* GaNpCl₄ [R3̄m]: r2SCAN+rVV10 volume 27 Å³ per atom
* In₂Al [C2/c]: r2SCAN meta-GGA energy of formation 0.1 eV per atom
* Ba₂Ni(BO₃)₂ [C2/m]: r2SCAN+U electron mass (at 12° from the normal to the bc plane) 2.8 m_e, electron mass (at 12° from c) 5.9 m_e, electron mass (along b) 6.4 m_e
* La₂MoO₅ [I4/m]: r2SCAN+U electrons per atom (filled shells, La 5d) 1.1, band centre from the valence band top (filled shells, La 5d) -3.56 eV, electrons per atom (filled shells, La 4f) 0.2, band centre from the valence band top (filled shells, La 4f) -2.47 eV, electrons per atom (filled shells, Mo 4d) 3.9, band centre from the valence band top (filled shells, Mo 4d) -4.13 eV